DFT results

With HSEsol, we obtain for NiAs-type magnesium telluride [No. 194] a magnetic moment of 0.00 μB per formula unit.
Calculations on Ni₃PtPd₃Al [No. 15] with BEEF-vdW (remark: another spin order may be lower) yield a magnetic moment of 1.68 μB per formula unit.
With optB86b-vdW, we obtain for MgAl2As2S4 [P-3m1] a magnetic moment of 0.00 μB per formula unit.
With optPBE-vdW, we obtain for Heusler NbCo₂Al a magnetic moment of 2.00 μB per formula unit.
Calculations on HfCoBC [No. 129] with r2SCAN yield a magnetic moment of 0.10 μB per formula unit.
Calculations on NbS₂I₂ [No. 12] with HSE06+D3 yield a magnetic moment of 0.00 μB per formula unit.
With PBE, we obtain for NaMnAsO₄ [No. 62] (remark: not the ground state) a magnetic moment of 5.00 μB per formula unit.
With HSE06, we obtain for Ru₂Mn [No. 164] (remark: not the ground state) a magnetic moment of 3.53 μB per formula unit.